At the r²SCAN+rVV10 level, TlKPo$_{2}$ (No. 140) shows an E$_{form}$ of -0.53 eV/atom. According to r²SCAN with HSE06 band edges, Cl on O's site in Mg6GeO8 (Fm-3m) (site 24e at 0.23 0 0, in the growth that favours it most) (remark: further charges may be stable) has a defect formation energy E^f for a mid-gap Fermi level of 1.82 eV. At the r²SCAN with HSE06 band edges level, IrSn deposited on a-ZrO$_{2}$ (remark: a learned potential made the glass; doubtful) shows a hole Schottky barrier of 3.58 eV. According to r²SCAN, V$_{2}$TaSb (No. 131) has an average Bader charge of Ta of 0.29 e, an average Bader charge of V of 0.48 e and an average Bader charge of Sb of -1.24 e. At the r²SCAN level, ordered Sr$_{0.5}$Ca$_{0.5}$PdAs (No. 164) (remark: metallic, and in good metals electrons carry most of the heat) shows a B/G ratio of 2.41, a longitudinal wave velocity of 4.35 km s⁻¹, a S-wave velocity V$_{S}$ of 2.25 km s⁻¹, a Debye sound velocity v$_{D}$ of 2.52 km s⁻¹, a Debye temperature θ$_{D}$ of 265 K and a lower limit of lattice thermal conductivity of 0.62 W/(m·K). At the MS1 level, a neutral Pd vacancy in BiPdMg$_{2}$ (No. 123) (32 atoms per supercell) shows a density of states N(E) averaged over approximately E$_{F}$ ± 0.4 eV of 0.347 states/eV per atom. According to r²SCAN+rVV10 shifted to the HSE06 gap, RaTl$_{2}$S$_{2}$ (No. 166) has a theoretical energy difference ΔE (absorption onset minus band gap) of 0.37 eV, a direct-transition absorption onset at α = 10 × 10⁴ cm⁻¹ of 3.18 eV, an α$_{direct}$ at λ = 589 nm of 0.00 per μm and a limiting efficiency of a 0.5-micrometre-thick solar cell based on the direct absorption spectrum of 11.1 %. At the r²SCAN level, ordered Ta$_{0.5}$Nb$_{0.5}$PdB (No. 38) shows an EFG tensor eigenvalue V$_{zz}$ for Ta of -4.72 ×10²¹ V/m², an EFG asymmetry parameter η at the Ta site of 0.30, a Ta NQCC (absolute value) of 362 MHz, a highest Ta NQR frequency of 76.8 MHz, an EFG tensor eigenvalue V$_{zz}$ for Nb of -2.25 ×10²¹ V/m² and an EFG asymmetry parameter η at the Nb site of 0.52. According to r²SCAN+rVV10, glassy Ge$_{22}$Si$_{14}$Te$_{12}$Se$_{52}$ (at.%) (remark: a learned potential made the glass) has a ρ of 4.100 g/cm³, an elastic modulus (E) of 16.266 GPa, an average atomic coordination of 2.703, an average bond length of 2.402 Å and an E$_{form}$ of -0.227 eV/atom. At the r²SCAN+U level, TaMn$_{2}$Sr$_{3}$O$_{9}$ (No. 164) shows an energy above hull (E$_{hull}$) of 0.0 meV atom⁻¹, a mass density of 6.45 g/cm³ and a DFT+SOC formation energy of -2.911 eV/atom. According to r²SCAN, Zr$_{6}$PtN$_{4}$ (No. 63) has a width of the hyperbolic frequency range of 0.00 eV and an avg. Im ε$_{inter}$ for λ from 800 to 2500 nm of 43. According to r²SCAN, Fe$_{2}$SrSiP (No. 107) (in the unit cell of CaFe$_{2}$SiP) has a mean nearest-neighbor separation of 2.359 Å and an average nearest-neighbor distance at the 22-coordinate Sr site of 3.266 Å.